{"compound": "cubic scandium zirconium nitride ScZr6N8", "space_group": "Fm-3m, no. 225", "method": "r²SCAN", "incompressibility [GPa]": 239}
{"compound": "hexagonal manganese(II) selenide (MnSe)", "space_group": "P6_3/mmc, no. 194", "method": "PBEsol", "remark": "not the ground state", "incompressibility [GPa]": 48}
{"compound": "orthorhombic mercury(II) bromide iodide (HgIBr)", "space_group": "Cmc2_1, no. 36", "method": "r2SCAN+rVV10", "incompressibility [GPa]": 12}
{"compound": "SrMg2Cu9", "space_group": "P63/mmc", "method": "r²SCAN", "incompressibility [GPa]": 98}
{"compound": "orthorhombic cobalt nickel germanide CoNi3Ge4", "space_group": "Pmn2_1, no. 31", "method": "r²SCAN", "incompressibility [GPa]": 158}
{"compound": "trigonal Mn-Fe-Co compound MnFe2Co3", "space_group": "P-3m1, no. 164", "method": "r²SCAN", "incompressibility [GPa]": 206}
{"compound": "tetragonal tantalum vanadium platinum nitride TaV2PtN", "space_group": "P4/mmm, no. 123", "method": "r²SCAN", "incompressibility [GPa]": 242}
{"compound": "tetragonal Fe-Pt-Mn compound Fe5Pt4Mn", "space_group": "P4/mmm, no. 123", "method": "PET-OMat-S (machine-learned potential)", "incompressibility [GPa]": 53}
{"compound": "tetragonal zirconium iridium antimonide ZrIrSb", "space_group": "P-42m, no. 111", "method": "PBEsol", "incompressibility [GPa]": 151}
{"compound": "Mn2Fe10Pt2CoNi", "space_group": "Imm2", "method": "PET-OMat-S (machine-learned potential)", "incompressibility [GPa]": 143}
{"compound": "hexagonal Mg-Rh-Pd-Sn compound Mg3Rh2PdSn3", "space_group": "P-62m, no. 189", "method": "r²SCAN", "incompressibility [GPa]": 105}
{"compound": "cubic Mo-Zn compound MoZn6", "space_group": "Fm-3m, no. 225", "method": "r²SCAN", "incompressibility [GPa]": 109}